Calculated properties

Calculations on Sm5Ru2 (space group C2/c) with r²SCAN yield a maximum ρλ over the transport axes of 33.8 ×10⁻¹⁶ Ω m². With r2SCAN+rVV10, we obtain for Cu2SbTe2 (space group P63/mmc, hexagonal) a maximum ρλ over the transport axes of 19.3 ×10⁻¹⁶ Ω m². Calculations on CuTiSi2 (space group P4/nmm, tetragonal) with r²SCAN yield a maximum ρλ over the transport axes of 16.0 ×10⁻¹⁶ Ω m². With r²SCAN, we obtain for Y2MgAu3 (space group P-3m1) a maximum ρλ over the transport axes of 17.8 ×10⁻¹⁶ Ω m². With r²SCAN, we obtain for RhBi3O7 (space group C2221, orthorhombic) a maximum ρλ over the transport axes of 38.9 ×10⁻¹⁶ Ω m². Calculations on CaPt3Al6 (space group P21/m) with r²SCAN yield a maximum ρλ over the transport axes of 31.0 ×10⁻¹⁶ Ω m². With r²SCAN, we obtain for PtRh3Sr2 (space group R-3m, rhombohedral) a maximum ρλ over the transport axes of 13.4 ×10⁻¹⁶ Ω m² and a current spin polarization of 7 %. With r²SCAN, we obtain for Sn3Ga4InBa2 (space group P-4m2, tetragonal) a maximum ρλ over the transport axes of 196 ×10⁻¹⁶ Ω m². Calculations on Ir5Sc2GeB2 (space group P4/mbm, tetragonal) with r²SCAN yield a maximum ρλ over the transport axes of 63.6 ×10⁻¹⁶ Ω m². Calculations on TiNiSi-type AlPdDy with r²SCAN yield a maximum ρλ over the transport axes of 26.4 ×10⁻¹⁶ Ω m². Calculations on Pd3Te (space group I-4, tetragonal) with r²SCAN yield a maximum ρλ over the transport axes of 46.7 ×10⁻¹⁶ Ω m². Calculations on Ni2Hf2Sc (space group P4/mbm, tetragonal) with r²SCAN yield a maximum ρλ over the transport axes of 18.5 ×10⁻¹⁶ Ω m².